With r2SCAN+rVV10, we obtain for BaBi2Te4 (Cmcm, No. 63) a unit-cell volume of 1038 Å³ and a number of atoms in the cell of 28.

With RPBE, we obtain for FeNbO6Pb2 (P4/mmm, No. 123) (remark: doubtful) a unit-cell volume (10 atoms) of 135.0 Å³.

With r2SCAN, we obtain for MnO4V2 (I41/amd, No. 141) a unit-cell volume (28 atoms) of 304.4 Å³ and a volume per atom of 10.87 Å³.

With SOGGA, we obtain for hafnium tin carbide MAX phase a unit-cell volume of 134.4 Å³ and a number of formula units Z of 2.